LaNiGe (I4₁md) by PBEsol+DMFT -> Sommerfeld coefficient γ 6.192 mJ/(mol K²)
ZrV2Te6 (C2/m) by PBEsol+DMFT -> Sommerfeld coefficient γ 76.401 mJ/(mol K²)
Ni2Si (P-62m) by r2SCAN, harmonic, at constant volume -> lattice specific heat at 298 K in the harmonic approximation (r2SCAN) 66.0 J/(mol K); vs measured: Ni2Si (Pnma): heat capacity 72.57 J/(mol K) (298.15 K)
EuNi2P4 (Fddd) by r²SCAN -> hull distance 0.0 meV/atom, cohesive energy 4.34 eV/atom, DOS(E_F) 0.41 per eV per atom, Sommerfeld parameter γ from the bare DOS at E_F 6.72 mJ/(mol K²), ρ 5.72 g/cc